Computed values

Ga₅P₃Te₂S (Pmm2) was studied in r2SCAN (remark: signs depend on the cell's orientation), where its linear electrooptic coefficient r51 (electronic only) equals 2.69 pm/V, its linear electrooptic coefficient r23 (electronic only) equals -3.31 pm/V, its linear electrooptic coefficient r42 (electronic only) equals -3.45 pm/V, its linear electrooptic coefficient r13 (electronic only) equals 2.60 pm/V and its linear electrooptic coefficient r33 (electronic only) equals 0.46 pm/V.
Within HSE06, Sr3Sc2Bi4 (C2/m) is found to have a theoretical band gap including spin-orbit coupling of 0.00 eV.
Fe3MnB2 (Fmm2) was studied in HISS, where its volume per atom equals 10.0 Å^3/atom.
Within r2SCAN+rVV10, full-Heusler Na₂TlSb is found to have a me* of 0.15 m0.
Experimentally, ScAlO3 (GdFeO3-type perovskite, Pnma) has a bulk modulus of 218 GPa (isothermal, from high-pressure compression). Within r2SCAN, ScAlO₃ (Pbcn) is found to have a bulk elastic modulus of 148 GPa.
Within r2SCAN, AcAlMoO₆ (P312) is found to have a zz component of the Al electric-field-gradient tensor in its principal axis system of -0.47 ×10²¹ V/m², a (Vxx − Vyy)/Vzz at the Al site of 0.00, a size of the Al NMR quadrupolar coupling CQ of 1.66 MHz, a frequency of the uppermost Al NQR line of 0.498 MHz, a zz component of the Ac electric-field-gradient tensor in its principal axis system of -15.4 ×10²¹ V/m² and a (Vxx − Vyy)/Vzz at the Ac site of 0.00.
Within r2SCAN+U+rVV10, Cr(SO₄)₂Br (C2/m) is found to have a density of states at the Fermi level of 0.26 per eV per atom.
As measured, CaO2 (I4/mmm) has a refractive index of 1.895 (tetragonal, at 589 nm). Within r2SCAN shifted to the HSE06 gap, CaO₂ (I4/mmm) is found to have a no(589 nm) of 1.73 and a refractive index nc at 589 nm of 1.91.
C22H12Br4FeO2S16 (P1) was studied in r2SCAN+rVV10, where its zz component of the Fe electric-field-gradient tensor in its principal axis system equals -0.46 ×10²¹ V/m² and its (Vxx − Vyy)/Vzz at the Fe site equals 0.19.
Ca₂SnS (R3̄m) was studied in r2SCAN+rVV10, where its ωp equals 4.26 eV, its RMS Fermi velocity equals 10.4 ×10⁵ m/s, its product of resistivity and mean free path equals 28.3 ×10⁻¹⁶ Ω m², its lowest plasma frequency ωp equals 0.30 eV, its max. plasma freq. equals 5.22 eV and its resistivity–mean free path product along the best axis equals 18.9 ×10⁻¹⁶ Ω m².
Within r2SCAN, Ca₄YIn₅ (P4/mmm) is found to have a mean atoms-in-molecules (AIM) basin volume for Ca of 15.5 Å³, a mean atoms-in-molecules (AIM) basin volume for Y of 18.8 Å³ and a mean atoms-in-molecules (AIM) basin volume for In of 39.6 Å³.
Nb₁₄WGa (P4/mmm) was studied in r2SCAN, where its reflectivity at 450 nm equals 54 %, its reflectivity at 550 nm equals 59 %, its reflectivity at 633 nm equals 66 % and its reflectivity at 650 nm equals 67 %.
Within HSE06, CsPdGaF₆ (P312) is found to have a theoretical band gap of 4.23 eV.
Within r2SCAN+rVV10, K4BeP2 (R-3m) is found to have a specific heat at constant volume at 298 K of 0.701 J g⁻¹ K⁻¹.
Within r2SCAN+rVV10, Ba₂CaBi₂ (Cmc2₁) is found to have a distance to the convex hull of 1 meV atom⁻¹, a crystal binding energy relative to isolated atoms of 3.51 eV/atom, a calculated density of 5.61 g/cm3 and an E_form (SOC) of -1.135 eV/atom.
Within HSE06, a (1 0 0)-oriented surface of ScNi₂Al₂ (P4/nmm) (film 5.7 angstroms in thickness) is found to have an average DOS within approximately ±0.2 eV of the Fermi level of 0.513 states/eV per atom.
Co₂PtAl₄ (Imm2) was studied in EAM (force field) (remark: doubtful: it relaxed to a cell whose proportions differ from the given one's by over 8%), where its bulk elastic modulus equals 121 GPa.
Fe₄IrCoGe₂ (P4̄m2) was studied in MACE-MPA-0 (machine-learned potential), where its heat of formation equals -0.10 eV/atom.
Mg2NbPt9 (P4/mmm) was studied in r2SCAN, where its worst-axis ρ0λ equals 16.6 ×10⁻¹⁶ Ω m².
Within r2SCAN+rVV10, MgGaAlTe₂Se₂ (C2) is found to have a theoretical band gap of 2.04 eV.
Within r2SCAN, MnCoRhSi (F-43m) is found to have a bulk elastic modulus of 223 GPa.
Within r2SCAN+rVV10, a-Te₀.₇Sb₀.₁₇As₀.₁₃ (remark: a learned potential made the glass) is found to have a vibrational specific heat (harmonic, T = 100 K) of 0.174 J g⁻¹ K⁻¹, a vibrational specific heat (harmonic, T = 150 K) of 0.191 J g⁻¹ K⁻¹, a vibrational specific heat (harmonic, T = 200 K) of 0.198 J g⁻¹ K⁻¹, a vibrational specific heat (harmonic, T = 250 K) of 0.202 J g⁻¹ K⁻¹, a vibrational specific heat (harmonic, T = 300 K) of 0.204 J g⁻¹ K⁻¹ and a vibrational specific heat (harmonic, T = 400 K) of 0.206 J g⁻¹ K⁻¹.
MAX-phase Ta₂GaC (temperature: 300 K) was studied in r2SCAN, where its percentage ratio of third-order to harmonic forces under classical thermal sampling equals 13, its four-phonon percentage of the total scattering rate of heat-carrying phonons equals 8 and its percent of lattice heat conduction due to interband phonon tunneling equals 1.
Within r2SCAN, Nb₆GaAl (Pm3̄) is found to have a real part of the dielectric function at 633 nm of -1.2 and an imaginary part of the dielectric function at 633 nm of 29.
Within r2SCAN, EuSnSbO6 (P312) is found to have a net magnetic moment μ of 0.67 Bohr magnetons per atom.
Within r2SCAN, KPtSn₃ (I4mm) is found to have a 3p-projected electron count per K site in the occupied bands of 6.0, a potassium 3p band centre (filled states only, Fermi level at zero) of -14.61 eV, a 5d-projected electron count per Pt site in the occupied bands of 9.1, a platinum 5d band centre (filled states only, Fermi level at zero) of -3.36 eV, a 5s-projected electron count per Sn site in the occupied bands of 1.6 and a tin 5s band centre (filled states only, Fermi level at zero) of -7.03 eV.
Within a search for hops corrected in HSE06 (with a learned potential, which alone relaxed some or all structures), Y₂In₄O₉ (P3̄c1) is found to have an Em (Cu_i, lowest-barrier path, HSE06) of 0.99 eV.
Pt2B (Pnma) was studied in r2SCAN, where its CIELAB lightness L* equals 76, its a* coordinate in CIELAB color space equals 0.00, its b* value equals 2 and its C* equals 2.
Within r2SCAN+rVV10, amorphous Hf80Y11Lu9 oxide (remark: a learned potential made the glass) is found to have a mass density (ρ) of 8.979 g/cm3, a modulus of elasticity of 141.712 GPa, an average cation coordination of 6.367, a mean bond length of 2.137 angstrom and a formation energy per atom (E_form) of -3.765 eV/atom.
a-Nb₀.₃₂Pb₀.₃Si₀.₀₇Te₀.₃₁O₁.₈₆ was studied in r2SCAN with HSE06's shift (remark: a learned potential made the glass), where its theoretical optical band gap Eg from the Tauc plot equals 3.77 eV and its index of refraction (n) for 633 nm light equals 2.181.
Within PBEsol, C15 LaCo₂ (Fd3̄m) is found to have a lowest optical phonon frequency at Γ (imaginary shown as negative) of 107.2 cm^-1.
YRuSi (Pnma) was studied in r2SCAN, where its average interband ε₂ between 800 and 2500 nm equals 27.